Calculated properties

- BiSr<sub>2</sub>I in P4/mmm, P2/m order with 67% unlike pairs: SevenNet-0 (machine-learned potential) energy relative to the R-3m order 28.47 meV/atom